DFT results

| Formula | Space group | Case | Method | Result |
|---|---|---|---|---|
| Y2Ni3ZnGe4 | P-4m2 | at 16 gigapascals | N12 | density of states N(E) averaged over approximately E_F ± 0.2 eV 0.324 states/eV per atom |
| IrPtSi(110) surface | F-43m | 11.9-Å-thick slab | DFT-PBEsol | density of states N(E) averaged over approximately E_F ± 0.2 eV 0.422 states/eV per atom |
| Nb2In5 | - | (100) thin film, around 10 Å in thickness | DFT-r2SCAN | density of states N(E) averaged over approximately E_F ± 0.2 eV 0.793 states/eV per atom |
| Ge2SiC | R3m | - | WC | density of states N(E) averaged over approximately E_F ± 0.2 eV 0.195 states/eV per atom |
| YCuMg5 | P4/mmm | - | vdW-DF-C09 | density of states N(E) averaged over approximately E_F ± 0.2 eV 0.648 states/eV per atom |
| Hf6AlGaN2 | Amm2 | - | DFT-PBEsol | density of states N(E) averaged over approximately E_F ± 0.2 eV 0.470 states/eV per atom |
| Pb3Ge3Si2 | Pmm2 | - | optPBE-vdW | density of states N(E) averaged over approximately E_F ± 0.2 eV 0.163 states/eV per atom |
| CoNiAgIr | Pmm2 | +1% uniaxial strain along [010], other dimensions held | DFT-PBEsol | density of states N(E) averaged over approximately E_F ± 0.2 eV 1.377 states/eV per atom; average v_F 2.100 10⁵ m/s; spin polarization ratio near the Fermi energy -40.42 %; maximum site-projected spin moment 1.678 μ_B; total energy per atom referenced to zero strain 1.363 meV per atom; uniaxial stress (+ tensile, − compressive) 3.464 GPa |
| In2B3P4As | R3m | - | DFT-r2SCAN | density of states N(E) averaged over approximately E_F ± 0.2 eV 0.178 states/eV per atom |
| Ir2Pt | Immm | - | SG4 | density of states N(E) averaged over approximately E_F ± 0.2 eV 1.208 states/eV per atom; average v_F 4.706 10⁵ m/s; polarization-averaged intraband plasma energy 8.254 eV; bulk resistivity × MFP, directional mean 4.337 10⁻¹⁶ Ω m² |
| Mg2Sc2Li | I4/mmm | +3% equibiaxial strain in (100) | WC | density of states N(E) averaged over approximately E_F ± 0.2 eV 1.107 states/eV per atom |
| Sr2Au2InGa5 | C2 | - | DFT (LDA) | density of states N(E) averaged over approximately E_F ± 0.2 eV 0.384 states/eV per atom |
| Zr3TiBi4 | P3m1 | - | DFT-PBEsol | density of states N(E) averaged over approximately E_F ± 0.2 eV 0.549 states/eV per atom; shear modulus (VRH average) 37.64 GPa; Hill Young's modulus E_H 99.01 GPa; C11 112.8 GPa; C12 70.37 GPa; C13 79.42 GPa |
| SbSO | I4/mmm | - | LDA (VWN) | density of states N(E) averaged over approximately E_F ± 0.2 eV 0.109 states/eV per atom |
| ScAu5Si | P4/mmm | - | DFT-r2SCAN | density of states N(E) averaged over approximately E_F ± 0.2 eV 0.451 states/eV per atom |
| Y3Rh2Sn | - | (101) film, about 10 Å thick (on the ordered crystal's own axes), with Co for the outermost Rh | DFT-PBEsol | density of states N(E) averaged over approximately E_F ± 0.2 eV 0.686 states/eV per atom |